Computed values

Rb₂NaCo(CN)₆ (No. 14) was studied in r2SCAN, where its RMS atomic displacement (N, a axis, 298 K) equals 0.188 angstrom, its rms displacement u_rms of N along [010] at T = 298 K equals 0.183 angstrom and its N c-axis RMS displacement at 298 K equals 0.192 angstrom.

Within r2SCAN+U, ScVO₃ (No. 148) is found to have a Sc c-axis RMS displacement at 298 K of 0.065 angstrom, an rms displacement of Sc perpendicular to c at 298 K of 0.064 angstrom, a V c-axis RMS displacement at 298 K of 0.062 angstrom, an rms displacement of V perpendicular to c at 298 K of 0.059 angstrom, an O c-axis RMS displacement at 298 K of 0.076 angstrom and an rms displacement of O perpendicular to c at 298 K of 0.072 angstrom.